DFT (r2SCAN) predicts that Cr2CoRu in Pmmm has a hull distance of 159 meV atom⁻¹, a cohesive energy of 4.34 eV atom⁻¹, an electronic density of states at the Fermi level N(E_F) of 1.24 per eV per atom, a Sommerfeld parameter γ from the bare DOS at E_F of 11.68 mJ/(mol K²) and a density ρ of 8.56 g/cm3. PBEsol+DMFT gives NiSiGe in F-43m a γ of 2.418 mJ/(mol K²). DFT (r2SCAN) predicts that MgRh4Si6 in I-42m has a hull distance of 76 meV atom⁻¹, a cohesive energy of 5.28 eV atom⁻¹, an electronic density of states at the Fermi level N(E_F) of 0.11 per eV per atom, a Sommerfeld parameter γ from the bare DOS at E_F of 2.9 mJ/(mol K²) and a density ρ of 5.83 g/cm3. PET-MAD, harmonic, at constant volume, on a structure that the potential relaxed and DFT didn't predicts that In3AsS6 in P-1 has a lattice specific heat C_v at 298 K (harmonic phonons, ML potential) of 231 J/(mol K). r2SCAN+U predicts that Ca2V3O8 in P6_3 has a lattice vibrational entropy at 50 K of 12 J/(mol K), a lattice vibrational entropy at 100 K of 51 J/(mol K), a lattice vibrational entropy at 200 K of 147 J/(mol K), a lattice vibrational entropy at 298 K of 235 J/(mol K), a lattice vibrational entropy at 600 K of 429 J/(mol K) and a lattice vibrational entropy at 1000 K of 588 J/(mol K). DFT (r2SCAN) gives NbSi2C3 in I-4m2 a lowest zone-center optical phonon frequency (negative if imaginary) of 170.8 cm⁻¹, an average linear CTE at 300 K of 1.584 ppm/K, a Grüneisen parameter at 300 K of 0.419, a C_P(T = 300 K) of 99.18 J/(mol K) and a S(298.15 K) of 88.26 J/(mol K). PBEsol+DMFT gives Ti6IrCu in Pm-3 a γ of 38.936 mJ/(mol K²). DFT (r2SCAN) gives YRhBC in P4/nmm a hull distance of 33 meV atom⁻¹, a cohesive energy of 6.47 eV atom⁻¹, an electronic density of states at the Fermi level N(E_F) of 0.36 per eV per atom, a Sommerfeld parameter γ from the bare DOS at E_F of 3.36 mJ/(mol K²) and a density ρ of 6.73 g/cm3. DFT (r2SCAN) gives Ir2Zn2Ga in P4/mbm a hull distance of 95 meV atom⁻¹, a cohesive energy of 4.29 eV atom⁻¹, an electronic density of states at the Fermi level N(E_F) of 0.28 per eV per atom, a Sommerfeld parameter γ from the bare DOS at E_F of 3.30 mJ/(mol K²), a density ρ of 12.71 g/cm3 and a formation enthalpy with spin-orbit coupling of -0.260 eV atom⁻¹. DFT (r2SCAN) predicts that CaPtAu2Ga4 in R-3m has a hull distance of 117 meV atom⁻¹, a cohesive energy of 3.74 eV atom⁻¹, an electronic density of states at the Fermi level N(E_F) of 0.36 per eV per atom, a Sommerfeld parameter γ from the bare DOS at E_F of 6.72 mJ/(mol K²), a density ρ of 9.57 g/cm3 and a formation enthalpy with spin-orbit coupling of -0.495 eV atom⁻¹. r2SCAN+rVV10 predicts that MgInBi in F-43m has a hull distance of 96 meV atom⁻¹, a cohesive energy of 2.42 eV atom⁻¹, an electronic density of states at the Fermi level N(E_F) of 0.017 per eV per atom, a Sommerfeld parameter γ from the bare DOS at E_F of 0.12 mJ/(mol K²), a density ρ of 6.68 g/cm3 and a formation enthalpy with spin-orbit coupling of -0.071 eV atom⁻¹. DFT (r2SCAN) predicts that CaNi2Ga9 in P6/mmm has a hull distance of 93 meV atom⁻¹, a cohesive energy of 3.35 eV atom⁻¹, an electronic density of states at the Fermi level N(E_F) of 0.36 per eV per atom, a Sommerfeld parameter γ from the bare DOS at E_F of 10.2 mJ/(mol K²) and a density ρ of 6.35 g/cm3. DFT (r2SCAN) gives Ti4GaC3 MAX phase a hull distance of 0.0 meV atom⁻¹, a cohesive energy of 6.49 eV atom⁻¹, an electronic density of states at the Fermi level N(E_F) of 0.22 per eV per atom, a Sommerfeld parameter γ from the bare DOS at E_F of 4.16 mJ/(mol K²) and a density ρ of 5.18 g/cm3. DFT (r2SCAN) gives Y3PdAgAuIn3 in P-6 a hull distance of 0.0 meV atom⁻¹, a cohesive energy of 4.10 eV atom⁻¹, an electronic density of states at the Fermi level N(E_F) of 0.37 per eV per atom, a Sommerfeld parameter γ from the bare DOS at E_F of 7.83 mJ/(mol K²), a density ρ of 8.39 g/cm3 and a formation enthalpy with spin-orbit coupling of -0.786 eV atom⁻¹. DFT (r2SCAN) predicts that Mg2Co5P3 in Cmc2_1 has a hull distance of 119 meV atom⁻¹, a cohesive energy of 4.12 eV atom⁻¹, an electronic density of states at the Fermi level N(E_F) of 0.29 per eV per atom, a Sommerfeld parameter γ from the bare DOS at E_F of 6.9 mJ/(mol K²) and a density ρ of 6.08 g/cm3. DFT (r2SCAN) predicts that La2MnNi3P4 in P-4m2 has a hull distance of 38 meV atom⁻¹, a cohesive energy of 4.91 eV atom⁻¹, an electronic density of states at the Fermi level N(E_F) of 0.34 per eV per atom, a Sommerfeld parameter γ from the bare DOS at E_F of 8.1 mJ/(mol K²) and a density ρ of 6.57 g/cm3. DFT (r2SCAN) gives Y3CrB7 in Cmcm a hull distance of 0.0 meV atom⁻¹, a cohesive energy of 6.02 eV atom⁻¹, an electronic density of states at the Fermi level N(E_F) of 0.18 per eV per atom, a Sommerfeld parameter γ from the bare DOS at E_F of 4.7 mJ/(mol K²) and a density ρ of 5.12 g/cm3. DFT (r2SCAN) gives Y3Ni3Cu in Cmcm a hull distance of 2 meV atom⁻¹, a cohesive energy of 4.66 eV atom⁻¹, an electronic density of states at the Fermi level N(E_F) of 0.62 per eV per atom, a Sommerfeld parameter γ from the bare DOS at E_F of 10.15 mJ/(mol K²) and a density ρ of 6.52 g/cm3. DFT (r2SCAN) gives BaMg2Ag2Sn2 in R-3m a hull distance of 11 meV atom⁻¹, a cohesive energy of 2.95 eV atom⁻¹, an electronic density of states at the Fermi level N(E_F) of 0.28 per eV per atom, a Sommerfeld parameter γ from the bare DOS at E_F of 4.69 mJ/(mol K²), a density ρ of 5.91 g/cm3 and a formation enthalpy with spin-orbit coupling of -0.418 eV atom⁻¹. DFT (r2SCAN) predicts that Y4Ni4Bi3Sb5 in P-4m2 has a hull distance of 67 meV atom⁻¹, a cohesive energy of 4.11 eV atom⁻¹, an electronic density of states at the Fermi level N(E_F) of 0.51 per eV per atom, a Sommerfeld parameter γ from the bare DOS at E_F of 19.0 mJ/(mol K²), a density ρ of 8.24 g/cm3 and a formation enthalpy with spin-orbit coupling of -0.688 eV atom⁻¹. r2SCAN+rVV10, harmonic, at constant volume gives ZnInSbSe in R3m a C_v (r2SCAN, harmonic, T = 298 K) of 96.0 J/(mol K). DFT (r2SCAN) predicts that Ni2PtAl3 in P-3m1 has a hull distance of 33 meV atom⁻¹, a cohesive energy of 5.08 eV atom⁻¹, an electronic density of states at the Fermi level N(E_F) of 0.38 per eV per atom, a Sommerfeld parameter γ from the bare DOS at E_F of 5.34 mJ/(mol K²), a density ρ of 8.57 g/cm3 and a formation enthalpy with spin-orbit coupling of -0.779 eV atom⁻¹. PBEsol+DMFT predicts that Zr3Fe2Ni in I4/mmm has a γ of 13.584 mJ/(mol K²). PBEsol+DMFT predicts that Mn2FeNi2 in C2/m has a γ of 50.90 mJ/(mol K²).